Computed values

Na₂TlSbF₆ (R3) by r2SCAN shifted to the HSE06 gap -> n∞ 1.64, high-frequency dielectric constant 2.68, n(589 nm) 1.66, birefringence in the long-wavelength limit 0.034, birefringence Δn at 589 nm 0.037, Abbe number Vd 32
BeCN₂ (I4̄2d) by r2SCAN shifted to the HSE06 gap -> n∞ 1.92, high-frequency dielectric constant 3.70, n(589 nm) 1.96, birefringence in the long-wavelength limit 0.597, birefringence Δn at 589 nm 0.639, Abbe number Vd 39
La(SeO₃)Cl (Pnma) by r2SCAN shifted to the HSE06 gap -> n∞ 1.77, high-frequency dielectric constant 3.12, n(589 nm) 1.79, birefringence in the long-wavelength limit 0.099, birefringence Δn at 589 nm 0.107, Abbe number Vd 39
TlY₃O₆ (R3̄) by r2SCAN shifted to the HSE06 gap -> n∞ 1.98, high-frequency dielectric constant 3.93, n(589 nm) 2.03, birefringence in the long-wavelength limit 0.012, birefringence Δn at 589 nm 0.017, Abbe number Vd 28
Fr3MnO4 (Imm2) by r2SCAN+U+rVV10 shifted to the HSE06 gap -> n∞ 1.86, high-frequency dielectric constant 3.46, n(589 nm) 1.90, birefringence in the long-wavelength limit 0.011, birefringence Δn at 589 nm 0.012, Abbe number Vd 26
type K Eu₂Si₂O₇ by r2SCAN shifted to the HSE06 gap -> n∞ 1.92, high-frequency dielectric constant 3.70, n(589 nm) 2.04, birefringence in the long-wavelength limit 0.099, birefringence Δn at 589 nm 0.155, Abbe number Vd 5.9
KCaBO₃ (C2/m) by r2SCAN shifted to the HSE06 gap -> n∞ 1.62, high-frequency dielectric constant 2.63, n(589 nm) 1.64, birefringence in the long-wavelength limit 0.063, birefringence Δn at 589 nm 0.067, Abbe number Vd 50
CsAgBi₂O₄ (C2/m) by r2SCAN+rVV10 shifted to the HSE06 gap -> n∞ 2.12, high-frequency dielectric constant 4.51, n(589 nm) 2.21, birefringence in the long-wavelength limit 0.189, birefringence Δn at 589 nm 0.217, Abbe number Vd 16
CeThS4 (P4/mmm) by r2SCAN shifted to the HSE06 gap -> n∞ 2.93, high-frequency dielectric constant 8.57, n(589 nm) 4.26, birefringence in the long-wavelength limit 0.011, birefringence Δn at 589 nm 0.036, lowest photon energy with direct absorption coefficient α_dir ≥ 1 μm⁻¹ 2.03 eV
SrThNb2O8 (I-4) by r2SCAN shifted to the HSE06 gap -> n∞ 2.05, high-frequency dielectric constant 4.19, n(589 nm) 2.09, birefringence in the long-wavelength limit 0.063, birefringence Δn at 589 nm 0.068, Abbe number Vd 37
Cs₂WBr₄Cl₂ (C2/m) by r2SCAN+U+rVV10 shifted to the HSE06 gap -> n∞ 2.00, high-frequency dielectric constant 4.02, n(589 nm) 2.19, birefringence in the long-wavelength limit 0.028, birefringence Δn at 589 nm 0.161, lowest photon energy with direct absorption coefficient α_dir ≥ 1 μm⁻¹ 1.54 eV
Na₃LiNp₂O₆ (P1̄) by r2SCAN shifted to the HSE06 gap -> n∞ 1.87, high-frequency dielectric constant 3.50, n(589 nm) 1.92, birefringence in the long-wavelength limit 0.154, birefringence Δn at 589 nm 0.192, Abbe number Vd 21
NiGeS3 (C2/m) by r2SCAN+rVV10 shifted to the HSE06 gap -> n∞ 2.58, high-frequency dielectric constant 6.68, n(589 nm) 2.77, birefringence in the long-wavelength limit 0.320, birefringence Δn at 589 nm 0.358, lowest photon energy with direct absorption coefficient α_dir ≥ 1 μm⁻¹ 2.80 eV
Rb₂Tl₃Br₅ (C2/m) by r2SCAN+rVV10 shifted to the HSE06 gap -> n∞ 1.94, high-frequency dielectric constant 3.78, n(589 nm) 2.02, birefringence in the long-wavelength limit 0.115, birefringence Δn at 589 nm 0.135, Abbe number Vd 17
Ba3SrNb2O9 (P-3m1) by r2SCAN shifted to the HSE06 gap -> n∞ 2.03, high-frequency dielectric constant 4.14, n(589 nm) 2.08, birefringence in the long-wavelength limit 0.039, birefringence Δn at 589 nm 0.043, Abbe number Vd 30
Zr₃WN₆ (Cmc2₁) by r2SCAN shifted to the HSE06 gap -> n∞ 2.86, high-frequency dielectric constant 8.20, n(589 nm) 3.07, birefringence in the long-wavelength limit 0.156, birefringence Δn at 589 nm 0.203, Abbe number Vd 11
PbCdNiF6 (P-31c) by r2SCAN+U shifted to the HSE06 gap -> n∞ 1.63, high-frequency dielectric constant 2.65, n(589 nm) 1.65, birefringence in the long-wavelength limit 0.010, birefringence Δn at 589 nm 0.010, Abbe number Vd 41
Sr2CaO3 (P-3m1) by r2SCAN shifted to the HSE06 gap -> n∞ 1.83, high-frequency dielectric constant 3.33, n(589 nm) 1.86, birefringence in the long-wavelength limit 0.000, birefringence Δn at 589 nm 0.000, Abbe number Vd 38
IrSiTe (P21/c) by r2SCAN shifted to the HSE06 gap -> n∞ 3.90, high-frequency dielectric constant 15.2, n(589 nm) 4.86, birefringence in the long-wavelength limit 0.280, birefringence Δn at 589 nm 0.615, lowest photon energy with direct absorption coefficient α_dir ≥ 1 μm⁻¹ 1.75 eV
HfSnMoO6 (P42nm) by r2SCAN shifted to the HSE06 gap -> n∞ 2.23, high-frequency dielectric constant 4.96, birefringence in the long-wavelength limit 0.162, birefringence Δn at 589 nm 0.746, lowest photon energy with direct absorption coefficient α_dir ≥ 1 μm⁻¹ 1.90 eV
Fr₂PuI₆ (Fm3̄m) by r2SCAN+rVV10 shifted to the HSE06 gap -> n∞ 2.18, high-frequency dielectric constant 4.77, n(589 nm) 1.98, lowest photon energy with direct absorption coefficient α_dir ≥ 1 μm⁻¹ 1.40 eV, calculated absorption threshold measured from the band-gap energy 0.14 eV, lowest photon energy with direct absorption coefficient α_dir ≥ 10 μm⁻¹ 1.69 eV
Li₃MnFe₂(BO₃)₃ (P1) by r2SCAN+U shifted to the HSE06 gap -> n∞ 1.74, high-frequency dielectric constant 3.04, n(589 nm) 1.77, birefringence in the long-wavelength limit 0.045, birefringence Δn at 589 nm 0.047, Abbe number Vd 41
Sr2P7Br (P213) by r2SCAN shifted to the HSE06 gap -> n∞ 2.66, high-frequency dielectric constant 7.08, n(589 nm) 2.91, Abbe number Vd 7.6, lowest photon energy with direct absorption coefficient α_dir ≥ 1 μm⁻¹ 2.92 eV, calculated absorption threshold measured from the band-gap energy 0.09 eV
RbKMg2As2 (P4mm) by r2SCAN+rVV10 shifted to the HSE06 gap -> n∞ 2.52, high-frequency dielectric constant 6.36, n(589 nm) 2.89, birefringence in the long-wavelength limit 0.040, birefringence Δn at 589 nm 0.118, lowest photon energy with direct absorption coefficient α_dir ≥ 1 μm⁻¹ 2.02 eV
(NH4)2TeBr6 (Fm-3m) by r2SCAN+rVV10 shifted to the HSE06 gap -> n∞ 2.23, high-frequency dielectric constant 4.97, n(589 nm) 2.47, lowest photon energy with direct absorption coefficient α_dir ≥ 1 μm⁻¹ 2.69 eV, calculated absorption threshold measured from the band-gap energy 0.36 eV, lowest photon energy with direct absorption coefficient α_dir ≥ 10 μm⁻¹ 2.83 eV
Rb₂CuCl₄ (P4/mmm) by r2SCAN+rVV10 shifted to the HSE06 gap -> n∞ 1.63, high-frequency dielectric constant 2.66, n(589 nm) 1.68, birefringence in the long-wavelength limit 0.146, birefringence Δn at 589 nm 0.194, Abbe number Vd 12
orthorhombic MoF₆ by r2SCAN+rVV10 shifted to the HSE06 gap -> n∞ 1.72, high-frequency dielectric constant 2.97, n(589 nm) 1.76, birefringence in the long-wavelength limit 0.003, birefringence Δn at 589 nm 0.003, Abbe number Vd 30
RbZnPuTe₃ (Cmcm) by r2SCAN+rVV10 shifted to the HSE06 gap -> n∞ 2.49, high-frequency dielectric constant 6.22, n(589 nm) 2.95, birefringence in the long-wavelength limit 0.209, birefringence Δn at 589 nm 0.755, lowest photon energy with direct absorption coefficient α_dir ≥ 1 μm⁻¹ 2.01 eV
C₂₀H₁₃ClS (P1̄) by r2SCAN+rVV10 shifted to the HSE06 gap -> n∞ 1.98, high-frequency dielectric constant 3.91, n(589 nm) 2.15, birefringence in the long-wavelength limit 0.324, birefringence Δn at 589 nm 0.432, lowest photon energy with direct absorption coefficient α_dir ≥ 1 μm⁻¹ 2.45 eV
NiCoGeO4 (P4122) by r2SCAN+U shifted to the HSE06 gap -> n∞ 1.97, high-frequency dielectric constant 3.87, n(589 nm) 2.01, birefringence in the long-wavelength limit 0.000, birefringence Δn at 589 nm 0.001, Abbe number Vd 34
RbK₂In₃F₁₂ (R3̄m) by r2SCAN shifted to the HSE06 gap -> n∞ 1.40, high-frequency dielectric constant 1.96, n(589 nm) 1.41, birefringence in the long-wavelength limit 0.020, birefringence Δn at 589 nm 0.021, Abbe number Vd 79
Na₄La₃BiS₈ (R3̄m) by r2SCAN+rVV10 shifted to the HSE06 gap -> n∞ 2.38, high-frequency dielectric constant 5.66, n(589 nm) 2.53, birefringence in the long-wavelength limit 0.146, birefringence Δn at 589 nm 0.184, Abbe number Vd 12